Compound & Space group & Functional & Remark & Result \\
\hline
Hf7S12 & P-1, triclinic & DFT-r2SCAN & - & modulus of elasticity in shear 41.3 GPa; elastic modulus 101 GPa; negative ratio of transverse to axial strain 0.23; theoretical density 6.70 g/cm3; bulk modulus under hydrostatic loading 59.3 GPa; A^U 0.60 \\
LaTiAlGe2 & I-4m2, tetragonal & DFT-r2SCAN & - & a-axis lattice constant 4.111 angstrom; c 12.03 angstrom; theoretical density 5.867 g/cm3; average nearest-neighbor distance 2.737 angstrom; shortest nearest-neighbor distance 2.616 angstrom \\
Er3Si5 on Ga2AsSb(110) & - & r²SCAN with HSE06 band edges & this method failed a lab check: a barrier's change between two contacts on one III–V crystal; this method failed a lab check: a barrier's change between two nitrides or other such compounds on Si or Ge; 4f levels left out & n-type Schottky barrier 0.0744 eV; p-type Schottky barrier 0.337 eV \\
VW6MnZn8Al16 & Pm & r²SCAN+rVV10 & the magnetic order is undecided & highest magnetic moment on any atom 3.05 μB; volume magnetization μ_0M 0.06 T; abs(P(E_F)) 28 %; energy of the lowest non-ferromagnetic order relative to the ferromagnetic state 1 meV per magnetic atom \\
Ca4AsBr5 & C2/m, monoclinic & r²SCAN+rVV10 & - & hole effective mass along b 0.34 m_e; m* of holes at 4° from the c-axis 5.5 m_e; hole mass 4° off the bc-plane normal 24 m_e \\
CsCa(N3)3·H2O & P-1, triclinic & DFT-r2SCAN & - & average on-site harmonic force constant for cesium 28 N/m; average on-site harmonic force constant for calcium 115 N/m; average on-site harmonic force constant for oxygen 564 N/m; average on-site harmonic force constant for nitrogen 700 N/m; average on-site harmonic force constant for hydrogen 267 N/m \\
Cs4HClF2 & P2/m, monoclinic & r²SCAN+rVV10 shifted to the HSE06 gap & - & refractive index n along [010] at λ = 589 nm 1.62; RI at 589 nm (along a) 1.62; refractive index along c* at a wavelength of 589 nm 1.63 \\
fergusonite YNbO4 & C2/c & DFT-r2SCAN & - & average Bader volume per Y atom 11.8 Å³; average Bader volume per Nb atom 9.6 Å³; average Bader volume per O atom 13.1 Å³ \\